Computed values

Crystal	Space group	Functional	Result
Mn2PtTiO6	R3	r²SCAN+U	unit-cell volume (hexagonal axes) 326.1 Å³; number of atoms in the cell 30
Cd2ScN (cadmium scandium nitride)	R-3m, No. 166	PBEsol	unit-cell volume (hexagonal axes, 12 atoms) 216.4 Å³
LiCaTeI	P4/mmm, No. 123	r²SCAN+rVV10	unit-cell volume (4 atoms) 121.0 Å³
Cs2ScAlC4O12	P-1, No. 2	HSE06	unit-cell volume (20 atoms) 282.7 Å³
SrRh2P2	I4/mmm	PBEsol	unit-cell volume (Z = 2) 178.5 Å³
ZnZr4N3 (zinc zirconium nitride)	P63/mmc, No. 194	r²SCAN	unit-cell volume (16 atoms) 226.1 Å³; volume per atom 14.13 Å³
Bi2Se (bismuth selenide)	P-3m1, No. 164	PBEsol	unit-cell volume 553.7 Å³; number of atoms in the cell 18
NiTi2S4	C2/m	r²SCAN	unit-cell volume (Z = 2) 227.9 Å³
Te2Se	C2	rVV10	unit-cell volume 193.4 Å³; number of formula units Z 2
Ca-La-Pd compound Ca2LaPd2	R-3, No. 148	r²SCAN	unit-cell volume (hexagonal axes, 45 atoms) 1219 Å³
CaZrSb (calcium zirconium antimonide)	P4/nmm, No. 129	HSE06	unit-cell volume (6 atoms) 159.9 Å³; volume per atom 26.65 Å³
ordered Nb0.6Ta0.4N	Cm, No. 8	MACE-MPA-0 (machine-learned potential)	unit-cell volume (20 atoms) 218.4 Å³; volume per atom 10.92 Å³
LiAuTa2O6 (lithium gold tantalum oxide)	R3, No. 146	PBE	unit-cell volume (hexagonal axes, 30 atoms) 353.7 Å³
Ca2Ti3PbO10 (calcium titanium lead oxide)	P-1, No. 2	PBEsol	unit-cell volume (16 atoms) 208.3 Å³
Na-Pt-In compound NaPtIn5	P4/mmm, No. 123	r²SCAN	unit-cell volume 164.1 Å³; number of atoms in the cell 7; volume per atom 23.44 Å³
Hf8Ga4N	P4/mmm	r²SCAN	unit-cell volume 237.1 Å³; number of atoms in the cell 13; volume per atom 18.24 Å³
Bi7FeSb24S48	P1	r²SCAN+rVV10	unit-cell volume 2002 Å³; number of atoms in the cell 80
Ti-Zn-Mg compound TiZnMg2	P4/mmm, No. 123	SevenNet-0 (machine-learned potential)	unit-cell volume 73.64 Å³; number of formula units Z 1
RbAl6O2N5	P-4m2, No. 115	r²SCAN+rVV10	unit-cell volume (Z = 1) 159.2 Å³
Ti2CAs	R3m	mBEEF	unit-cell volume (hexagonal axes, Z = 3) 156.3 Å³
luzonite AlGa3As4	P-43m	PBE	unit-cell volume (8 atoms) 191.0 Å³; volume per atom 23.88 Å³
Ba2CeTaO6 (barium cerium tantalum oxide)	Fm-3m, No. 225	r²SCAN	unit-cell volume 645.6 Å³; number of atoms in the cell 40; volume per atom 16.14 Å³
ZrVF6 (zirconium vanadium fluoride)	R-3, No. 148	r²SCAN+U	unit-cell volume (hexagonal axes) 405.6 Å³; number of atoms in the cell 24
Ti-Ga-Sn compound TiGa2Sn2	Immm, No. 71	r²SCAN	unit-cell volume (Z = 2) 218.2 Å³